Simulation summary

* tetragonal MoNi6Pd (space group P4/mmm, No. 123): r²SCAN mean Bader basin volume (Mo) 12.6 Å³, mean Bader basin volume (Ni) 10.9 Å³, mean Bader basin volume (Pd) 14.9 Å³
* orthorhombic Sr2Pd2Au (space group Immm, No. 71): r²SCAN mean Bader basin volume (Sr) 19.4 Å³, mean Bader basin volume (Pd) 25.9 Å³, mean Bader basin volume (Au) 29.7 Å³
* tetragonal La3Au2Zn (space group P4/mmm, No. 123): r²SCAN mean Bader basin volume (La) 23.7 Å³, mean Bader basin volume (Au) 31.2 Å³, mean Bader basin volume (Zn) 26.6 Å³
* cubic RbB6 (space group Pm-3m, No. 221): r²SCAN mean Bader basin volume (Rb) 19.8 Å³, mean Bader basin volume (B) 9.6 Å³
* Mg5Se4S (space group Immm): r²SCAN mean Bader basin volume (Mg) 6.0 Å³, mean Bader basin volume (Se) 34.4 Å³, mean Bader basin volume (S) 31.6 Å³
* monoclinic Rb2TlBi (space group P2_1/m, No. 11): r²SCAN+rVV10 mean Bader basin volume (Rb) 34.2 Å³, mean Bader basin volume (Tl) 49.0 Å³, mean Bader basin volume (Bi) 61.7 Å³
* rhombohedral ZrNb3O6 (space group R-3, No. 148): r²SCAN mean Bader basin volume (Zr) 10.5 Å³, mean Bader basin volume (Nb) 12.3 Å³, mean Bader basin volume (O) 14.7 Å³
* Fr2U3S6 (space group C2/m): r²SCAN+rVV10 mean Bader basin volume (Fr) 42.1 Å³, mean Bader basin volume (U) 21.1 Å³, mean Bader basin volume (S) 32.9 Å³
* TaCoRhCu (space group Pmmm): r²SCAN mean Bader basin volume (Ta) 12.6 Å³, mean Bader basin volume (Co) 12.2 Å³, mean Bader basin volume (Rh) 16.1 Å³, mean Bader basin volume (Cu) 11.4 Å³
* tetragonal Ca2Au4Al3Sn (space group P-4m2, No. 115): r²SCAN mean Bader basin volume (Ca) 14.5 Å³, mean Bader basin volume (Au) 31.9 Å³, mean Bader basin volume (Al) 9.9 Å³, mean Bader basin volume (Sn) 23.3 Å³
* Ca3CoNb2O9 (space group P21/c): r²SCAN+U mean Bader basin volume (Ca) 11.5 Å³, mean Bader basin volume (Co) 9.0 Å³, mean Bader basin volume (Nb) 8.9 Å³, mean Bader basin volume (O) 13.1 Å³
* triclinic C15H18N2O5 (space group P-1, No. 2): r²SCAN+rVV10 mean Bader basin volume (C) 9.5 Å³, mean Bader basin volume (H) 4.6 Å³, mean Bader basin volume (O) 17.6 Å³, mean Bader basin volume (N) 14.3 Å³
* Ag3Zn3Ga2 (space group C2/m): r²SCAN mean Bader basin volume (Ag) 18.1 Å³, mean Bader basin volume (Zn) 14.6 Å³, mean Bader basin volume (Ga) 16.1 Å³
* tetragonal CuCd2GaSe4 (space group I-42m, No. 121): r²SCAN+rVV10 mean Bader basin volume (Cu) 15.9 Å³, mean Bader basin volume (Cd) 21.6 Å³, mean Bader basin volume (Ga) 14.9 Å³, mean Bader basin volume (Se) 31.1 Å³
* triclinic C12H24Cl4CuN6O8S2 (space group P-1, No. 2): r²SCAN+rVV10 mean Bader basin volume (Cl) 26.8 Å³
* niter (KNO3): r²SCAN mean Bader basin volume (K) 19.6 Å³, mean Bader basin volume (N) 5.5 Å³, mean Bader basin volume (O) 16.6 Å³
* monoclinic LaCoF5 (space group C2/c, No. 15): r²SCAN+U mean Bader basin volume (La) 18.7 Å³, mean Bader basin volume (Co) 9.5 Å³, mean Bader basin volume (F) 16.7 Å³
* BaAg2 (space group I41/amd): r²SCAN mean Bader basin volume (Ba) 29.8 Å³, mean Bader basin volume (Ag) 30.5 Å³
* tetragonal CaY2ScCo (space group P4/mmm, No. 123): r²SCAN mean Bader basin volume (Ca) 19.8 Å³, mean Bader basin volume (Y) 27.5 Å³, mean Bader basin volume (Sc) 22.8 Å³, mean Bader basin volume (Co) 45.2 Å³
* monoclinic Na3U2PuN6 (space group C2/m, No. 12): r²SCAN mean Bader basin volume (Na) 9.1 Å³, mean Bader basin volume (U) 16.5 Å³, mean Bader basin volume (Pu) 17.5 Å³, mean Bader basin volume (N) 17.0 Å³
* monoclinic Zr4Ti2Sn3C3 (space group C2/c, No. 15): r²SCAN mean Bader basin volume (Zr) 13.9 Å³, mean Bader basin volume (Ti) 10.4 Å³, mean Bader basin volume (Sn) 28.0 Å³, mean Bader basin volume (C) 14.7 Å³
* rhombohedral ZnCoCm2O6 (space group R-3, No. 148): r²SCAN+U mean Bader basin volume (Zn) 7.8 Å³, mean Bader basin volume (Co) 6.5 Å³, mean Bader basin volume (Cm) 16.2 Å³, mean Bader basin volume (O) 10.9 Å³
* monoclinic V4Mo5 (space group C2/m, No. 12): r²SCAN mean Bader basin volume (V) 11.1 Å³, mean Bader basin volume (Mo) 17.2 Å³
* tetragonal Zr3MnRu4 (space group P4/mmm, No. 123): r²SCAN mean Bader basin volume (Zr) 12.8 Å³, mean Bader basin volume (Mn) 11.6 Å³, mean Bader basin volume (Ru) 20.5 Å³